At the r²SCAN level, YPtP in P-6m2, No. 187 shows a resistivity rise at 300 K of 0.36 % per K, a resistivity at 77 K of 4.6 μΩ cm, a resistivity of 8nm wire along best of three axes at 300 K of 34 μΩ cm, a current weighted mean free path at 300 K of 7.1 nm, a Drude lifetime at 300 K of 9.8 fs and an electronic thermal conductivity by Wiedemann Franz at 300 K of 26 W/(m K). At the r2SCAN+rVV10 level, AgUBr6 in P-31m, No. 162 shows a bulk modulus of 12 GPa. At the GGA-PBEsol level, Tl2MnSnTe4 in I-42m, No. 121 shows a largest spin moment on one atom of 4.206 μB. At the HSE level, Cd3MnTe4 in Pmm2 shows a calculated band gap of 2.01 eV. At the the study of a defect in DD-RSH-CAM (with r2SCAN+rVV10's lattice and size correction) level, interstitial Ag in HgZn3Te4 in Pmn21 shows a defect's donor level by DD-RSH-CAM, below the conduction-band bottom of 0.04 eV, a defect's acceptor level by DD-RSH-CAM, above the valence-band top of 2.05 eV and a defect's deepest level by DD-RSH-CAM, from the nearer band edge of 0.04 eV. According to r²SCAN, ScCu2As2 in P-3m1, No. 164 has a bulk modulus of 102 GPa. According to r2SCAN+U, CaTiF5 in C2/c has a mean spins with what they induce (Ti) of 1 μB. At the GGA-PBEsol level, MgCdGe2As4 in I-4 (at 1 GPa) (remark: without LO-TO splitting) shows a highest zone-center phonon of 298 cm⁻¹. According to r2SCAN+rVV10 with HSE06 band edges, Mg vacancy in Mg4SnSe6 in Cc (site 4a at 0.15 0.38 0.48, in the growth that favours it most) (remark: further charges may be stable) has a formation energy with Fermi level at valence band top (charge +3) of 0.38 eV, a formation energy with Fermi level at valence band top (charge +2) of 0.23 eV, a formation energy with Fermi level at valence band top (charge +1) of 0.87 eV, a formation energy with Fermi level at valence band top (charge 0) of 1.65 eV, a formation energy with Fermi level at valence band top (charge -1) of 2.42 eV and a formation energy with Fermi level at valence band top (charge -2) of 3.85 eV. At the r2SCAN+rVV10 level, C2H9NO6P2 in P-1 (remark: has imaginary modes) shows a most imaginary phonon frequency of -737 cm-1, a highest phonon frequency of 3417 cm-1 and a highest longitudinal phonon frequency at gamma of 3417 cm-1. According to r²SCAN, Ti6RuSn2 in P-62m, No. 189 has a volume of 17.9 Å³ per atom. According to r²SCAN, Fe5Ga3 in I4/mmm has a largest atomic moment of 2.74 μB, a magnetisation of 1.48 T, a size of the spin polarisation at Fermi level of 14 % and a lead of parallel spins over the best other order of 79 meV per magnetic atom. At the r²SCAN level, SrCuZn3 in Cmcm, No. 63 shows a mean Bader charge (Sr) of 1.38 e, a mean Bader charge (Cu) of -0.60 e and a mean Bader charge (Zn) of -0.26 e. According to r²SCAN, SrLa3In2 in Pmm2, No. 25 has a field gradient Vzz (Sr) of 1.84 ×10²¹ V/m², a field gradient's asymmetry (Sr) of 0.06, a quadrupole coupling size (Sr) of 13.5 MHz and a highest NQR line (Sr) of 2.26 MHz. At the r²SCAN level, Mg2Pd5ZnSi2 in P4/mbm, No. 127 shows a reflectance (450 nm) of 44 %, a reflectance (550 nm) of 51 %, a reflectance (633 nm) of 60 % and a reflectance (650 nm) of 62 %. According to r2SCAN+rVV10, PdSe2 (palladium diselenide) in R-3m, No. 166 has an exfoliation energy of 25.7 meV/Å², an exfoliation energy of 102 meV/atom, a layer ionisation energy of 5.70 eV and a layer electron affinity of 4.90 eV.